Simulation summary

Crystal  Space group  Method  Remark  Result
Hf3Sb2W3  R32, #155  PBE  -  unit-cell volume (hexagonal axes, 24 atoms) 452.9 Å³
ScInSe3  R3m  r2SCAN+rVV10  -  unit-cell volume (hexagonal axes, Z = 3) 374.7 Å³; volume per atom 24.98 Å³
Fe3SSe2  P-6m2, #187  PBE  -  unit-cell volume (12 atoms) 182.6 Å³
Al5PRu6  Immm, #71  r2SCAN  -  unit-cell volume 311.8 Å³; number of atoms in the cell 24; volume per atom 12.99 Å³
Cs2F6NaZn  Fm-3m, #225  HSE06  -  unit-cell volume (Z = 4) 681.4 Å³
GaAl2P3  P3m1  GFN1-xTB (tight binding)  -  unit-cell volume (Z = 1) 130.6 Å³; volume per atom 21.76 Å³
CaF6Mn  R-3, #148  PBEsol  doubtful: two programs disagree under PBEsol  unit-cell volume (hexagonal axes, Z = 3) 354.4 Å³
hcp nickel  P63/mmc, #194  LDA  -  unit-cell volume 20.15 Å³; number of atoms in the cell 2
Cd2MgO4Zn  Pmmm, #47  MACE-MPA-0 (machine-learned potential)  -  unit-cell volume 96.24 Å³; number of atoms in the cell 8
Al4Au3Zr2  Cmce, #64  r2SCAN  -  unit-cell volume (Z = 4) 632.9 Å³
C2H20GaNO14S2  P21, #4  r2SCAN+rVV10  -  unit-cell volume (80 atoms) 703.2 Å³
BiXeF7  P1  r2SCAN+D4  -  unit-cell volume 164.3 Å³; number of formula units Z 1; volume per atom 18.26 Å³
BaCuNiO5Y  P4mm, #99  PBEsol  -  unit-cell volume (9 atoms) 107.4 Å³
BiBrCa4Te2  P2, #3  PBEsol  -  unit-cell volume (Z = 2) 497.5 Å³
Cu2GeMnS4  I-42m, #121  SOGGA11  -  unit-cell volume 306.9 Å³; number of atoms in the cell 16
Fe2InSc  Pmma, #51  r2SCAN  -  unit-cell volume 137.0 Å³; number of formula units Z 2
B2InLuO6  R-3, #148  r2SCAN  -  unit-cell volume (hexagonal axes) 328.2 Å³; number of atoms in the cell 30
Ti5WMn4  P4/mmm  PBEsol  -  unit-cell volume (Z = 1) 132.8 Å³; volume per atom 13.28 Å³
Ge4TeSe3  R3m  r2SCAN+rVV10  -  unit-cell volume (hexagonal axes) 586.6 Å³; number of atoms in the cell 24; volume per atom 24.44 Å³
Sc3HfC3  I4132  r2SCAN+rVV10  -  unit-cell volume (Z = 8) 824.3 Å³
Cu13Pt2  P-1, #2  EAM (force field)  -  unit-cell volume 175.4 Å³; number of atoms in the cell 15; volume per atom 11.70 Å³
Cd3Ag3AsP2  P-6  PET-OMAD-S (machine-learned potential)  -  unit-cell volume (9 atoms) 167.2 Å³; volume per atom 18.58 Å³
KSeO2F (potassium fluoroselenite)  P21/m, #11  r2SCAN  -  unit-cell volume (Z = 2) 183.3 Å³
GaIn5Sr2Zn2  Amm2, #38  r2SCAN+SOC  -  unit-cell volume (20 atoms) 498.0 Å³